orthorhombic Mg2CrN3 (No. 36) by r²SCAN → average volume per atom 11.7 Å³/atom